## Co2WTa3 [No. 42]
EAM (force field) results
unit cell volume (24 atoms): 367.3 Å³
volume per atom: 15.30 Å³

## YHf3S6 [C2/m]
DFT-r2SCAN results
unit cell volume: 430.6 Å³
number of formula units Z: 2

## Al4ZnIr5 [No. 123]
BEEF-vdW results
unit cell volume (Z = 1): 138.4 Å³

## Mg14Cd7Zn14GeSe34 [Cm]
HSEsol results
unit cell volume: 3457 Å³
number of atoms in the cell: 140